Calculated properties

triclinic Mo3Fe2AgO12 (P-1) | r2SCAN+U | hole mass (along b) 14 m_e
tetragonal Pd3ZrSc2 (P4/mmm), neutral B_i center, 24-site supercell | HSE06 | density of states within about 0.4 eV of the Fermi level 0.536 states/eV per atom
Pt4Se3S5 (Pm) | optB88-vdW (remark: doubtful: it includes the strain energy of another functional's geometry) | energy of mixing from PtS2 and PtSe2 in the R-3m structure 5.110 meV/atom
CsRbPb2F6 (Amm2) | r²SCAN | electron density of states mass 0.72 m_e | effective density of conduction states at 300 K 1.5e+19 per cm³ | distance to the next conduction band 0.61 eV | hole mass 0.84 m_e | hole density of states mass 0.82 m_e | effective density of valence states at 300 K 1.9e+19 per cm³
monoclinic YAcNa2TeS3 (Pm) | HSE06 (remark: doubtful) | hole mass (harmonic mean over directions) 0.603 m_e
tetragonal VPd2F7 (P4_2/mnm) | r2SCAN+U | largest atomic moment 1.46 μB | magnetisation 0.00 T | lead of parallel spins over the best other order -18 meV per magnetic atom
rhombohedral Cu3TeS3F (R3m) | r²SCAN | electron mass (in the ab plane) 0.41 m_e | electron mass (along c) 1.4 m_e
rhombohedral GaIn3O6 (R-3), V_O center, 18f lattice site located at 0.02, 0.2, 0.4 | HSE06 (remark: further charges may be stable) | transition level above valence band (+2/+1) 2.79 eV | transition level below conduction band (+2/+1) 0.20 eV | transition level above valence band (+1/0) 2.82 eV | transition level below conduction band (+1/0) 0.18 eV
tetragonal Bi2MgYbRb2 (P-4m2) | r2SCAN+rVV10 | mean Bader basin volume (Rb) 33.4 Å³ | mean Bader basin volume (Yb) 20.7 Å³ | mean Bader basin volume (Mg) 10.4 Å³ | mean Bader basin volume (Bi) 65.2 Å³
TaMoSiC3 (P3m1), Ge substituting for C (next to 3 Mo and 1 Ta), 1 in 12 | HSE12s (remark: doubtful: the average over energy may be far from the value at the Fermi level itself, and can even change the other way) | density of states within about 0.4 eV of the Fermi level 0.242 states/eV per atom
monoclinic Mn4Co2CaO12 (C2) | r2SCAN+U+rVV10 | field gradient Vzz (Ca) -4.33 ×10²¹ V/m² | field gradient's asymmetry (Ca) 0.10 | quadrupole coupling size (Ca) 4.27 MHz | highest NQR line (Ca) 0.915 MHz | field gradient Vzz (Co) -2.70 ×10²¹ V/m² | field gradient's asymmetry (Co) 0.61
rhombohedral BiTlS2 (R-3m), Cr_Bi center | r2SCAN+rVV10 with HSE06 band edges | unpaired electrons (charge 0) 3